DFT results

At the r2SCAN+U+rVV10 level, the copper palladium oxide Cu2PdO3 [#66] shows a G of 36 GPa and a Young's modulus of 101 GPa.
According to r2SCAN, AgPoF6 [Fm-3m] has a shortest Po–F distance of 2.10 angstrom and a shortest Ag–F distance of 2.24 angstrom.
At the HSE06 level, As8Te3 [#166] shows a theoretical bandgap energy of 0.0 eV.
At the r2SCAN with spin–orbit coupling level, Ba4Ta2O9 [C2/c] shows a hole-band spin splitting of 0.00 meV, a VB spin-splitting coefficient α of 0.00 eV Å, a spin splitting Δ_CB of 0.00 meV and a conduction band spin splitting parameter α_c of 0.00 eV Å.
According to r2SCAN shifted to the HSE06 gap, CaGdON [#123] has a n_∞ of 2.63, a high-frequency relative permittivity of 6.94, a refractive index at 589 nm of 2.45, an optical birefringence (λ → ∞) of 0.529, a birefringence value (Δn) at λ = 589 nm of 0.047 and an absorption threshold for vertical transitions at α = 1 μm⁻¹ of 0.81 eV.
According to r2SCAN, Ba3Cu2Ag4 intermetallic [#12] has a mean Bader charge on barium atoms of 1.25 e, a mean Bader charge on copper atoms of -0.50 e and a mean Bader charge on silver atoms of -0.69 e.
At the r2SCAN level, Ni7Al3 intermetallic [#12] shows an a-axis length of 12.78 angstrom, a lattice constant b of 3.641 angstrom and a lattice parameter c of 4.959 angstrom.
According to r2SCAN+rVV10, LiMgGa2Br5 [Cmc21] has a m_dh* of 1.0 m0, a N_v at 300 K of 2.5e+19 cm^-3 and a splitting of the top two valence bands of 0.23 eV.
According to PBEsol, the lanthanum ruthenium germanide La3Ru2Ge3 [#12] has a near-Fermi-level density of states (DOS, window half-width ≈ 0.2 eV) of 0.556 states/eV per atom, a G_Hill of 34.21 GPa, a Young's modulus E in the Hill approximation of 88.91 GPa, a Poisson's ratio (Voigt–Reuss–Hill average) of 0.299, an isotropic aggregate V_P of 3.934 km/s and a shear sound speed (polycrystalline) of 2.105 km/s.
At the r2SCAN level, the strontium zinc tin nitride Sr5ZnSn2N2 [#123] shows a bulk modulus K of 48 GPa.
At the r2SCAN level, Sc5Ni2 intermetallic [#15] shows an unscreened intraband plasma energy of 1.78 eV, a minimum Drude plasma frequency over polarization directions of 1.50 eV, a lowest plasmon energy of 12.83 eV, a Q_LSP (−ε′/ε″) at 633 nm of 0.08, a solar absorptivity of the opaque material of 46 % and a visible light transmittance of a 10 nm film of 27 %.
At the r2SCAN level, Fe3Pt12Al [P4/mmm] shows a Fe-3d N(E_F) per eV per Fe atom of 0.33, a Pt-5d N(E_F) per eV per Pt atom of 0.76 and an Al-3p N(E_F) per eV per Al atom of 0.10.